Simulation summary

ScTi3 (space group Pmmn) by DFT-r2SCAN -> conventional cell volume (Z = 2) 150.7 Å³
FrK₂NbO₄ (space group I4̄2m, no. 121) by PET-MAD-S 1.6 (machine-learned potential) -> unit cell volume (16 atoms) 354.7 Å³
LiIn2AsS2 (space group I-4m2) by optB88-vdW -> cell volume V (Z = 2) 305.6 Å³, volume per atom 25.46 Å³
Pb₂MoWO₈ (space group I4̄, no. 82) by DFT-PBEsol -> unit cell volume 354.2 Å³, number of atoms in the cell 24
In2MoO3 (space group P3) by DFT-r2SCAN -> unit cell volume 1120 Å³, number of atoms in the cell 72, volume per atom 15.56 Å³
RbCoF₆ (space group R3̄m, no. 166) by DFT-PBEsol -> unit cell volume (hexagonal axes, 24 atoms) 366.5 Å³
TiCo7 (space group Fm-3m) by DFT-r2SCAN -> volume of the conventional unit cell 362.2 Å³, number of atoms in the cell 32
MgB₂ZrO₆ (space group R3̄, no. 148) by DFT-PBEsol -> unit cell volume (hexagonal axes) 295.7 Å³, number of formula units Z 3, volume per atom 9.857 Å³
MgSc2GeO6 (space group P21/c) by MACE-MPA-0 (machine-learned potential) -> cell volume V (20 atoms) 206.8 Å³
SnZnTe₂ (space group P6̄m2, no. 187) by rev-vdW-DF2 -> volume of the unit cell (8 atoms) 301.1 Å³, volume per atom 37.64 Å³
GaAl₅P₃As₃ (space group P3m1, no. 156) by PET-OMat-S (machine-learned potential) -> volume of the unit cell 266.3 Å³, number of atoms in the cell 12
Sc₅Pb₃ (space group P6₃/mcm, no. 193) by DFT-r2SCAN -> unit-cell volume (Z = 2) 389.1 Å³
Y₄Bi₂O (space group I4/mmm, no. 139) by r²SCAN+rVV10 -> volume of the conventional unit cell (14 atoms) 352.0 Å³
La₃Co₂Zn₂ (space group C2/m, no. 12) by DFT-PBEsol -> conventional cell volume 308.8 Å³, number of formula units Z 2, volume per atom 22.06 Å³
BaSrB₂S₅ (space group P1, no. 1) by DFT-r2SCAN -> cell volume 241.8 Å³, number of atoms in the cell 9
LiNpBi (space group P4/nmm, no. 129) by DFT-r2SCAN -> unit cell volume 157.7 Å³, number of atoms in the cell 6